1. Fe1 Li1 O2 in C2/m, (103) surface plane: r2SCAN specific surface energy 1.11 J/m^2
2. As2 Mn1 Ru1 Sr1 in I-4m2: r2SCAN (remark: metallic, and in good metals electrons carry most of the heat) K/μ 2.19, compressional wave velocity 4.26 km s⁻¹, transverse elastic wave velocity v_t 2.27 km s⁻¹, mean sound velocity v_m 2.54 km s⁻¹, T_D 278 K, glass limit of κ_lat 0.66 W m-1 K-1
3. Mn2 Sc3 Si3 in Cmcm: r2SCAN nearest-neighbour Mn–Si distance 2.39 Å, nearest-neighbour Sc–Si distance 2.78 Å
4. Ni1 V1 in Pm-3m: PET-OMat-S (machine-learned potential) (remark: without LO-TO splitting) top zone-centre optical mode 179 cm-1
5. YCu4In8 in I4/mmm: r2SCAN V_zz at the Y nucleus 1.02 ×10²¹ V/m², Y quadrupolar asymmetry parameter η_Q 0.00, V_zz at the Cu nucleus -1.36 ×10²¹ V/m², Cu quadrupolar asymmetry parameter η_Q 0.45, size of the Cu NMR quadrupolar coupling C_Q 7.24 MHz, highest-frequency Cu NQR line 3.74 MHz
6. Al2 Mo1 Ti5 in I4/mmm: r2SCAN Drude plasma frequency 2.36 eV, v_F,rms 2.75 ×10⁵ m/s, electrical resistivity times electron MFP 26.3 ×10⁻¹⁶ Ω m², minimum plasma frequency 2.14 eV, maximum plasma energy ħω_p 2.46 eV, resistivity scaling figure of merit ρλ for the best axis 25.5 ×10⁻¹⁶ Ω m²
7. Ba3 Bi1 Fe2 O9 in P-3m1: r2SCAN+U nearest-neighbour Fe–O distance 1.99 Å, nearest-neighbour Bi–O distance 2.11 Å, nearest-neighbour Ba–O distance 2.84 Å
8. La2C3 in I-43d, (110) surface, ending in half a plane of C over C: r2SCAN mean surface excess energy per unit area 0.82 J/m^2, average tensile surface stress (τ_11 + τ_22)/2 -0.4 N/m
9. Tl2PbRh2O6 in C2/m: r2SCAN convex hull distance ΔE_hull 53 meV atom⁻¹, cohesion energy 4.08 eV/atom, theoretical density 8.95 g/cm^3, SOC-corrected formation energy -0.852 eV/atom
10. Ac1 F1 S1 in P4/nmm, H interstitial (Hᵢ): r2SCAN with HSE06 band edges (+/-) charge transition level above the VBM 2.61 eV, (+/-) charge transition level below the CBM 0.31 eV
11. Br6 In1 Li1 Pb2 in R3: r2SCAN shifted to the HSE06 gap+SOC theoretical energy difference ΔE (absorption onset minus band gap) 0.27 eV, optical absorption edge at 10 μm⁻¹ (direct transitions only) 3.24 eV, optical absorption coefficient for vertical transitions at a wavelength of 589 nm 0.00 per μm, theoretical maximum power conversion efficiency of a 0.5 μm thick solar cell from direct absorption 13.5 %
12. Ge1 Mo1 O6 Pa1 in P-31c: r2SCAN+U nearest-neighbour Ge–O distance 1.91 Å, nearest-neighbour Mo–O distance 2.17 Å, nearest-neighbour Pa–O distance 2.18 Å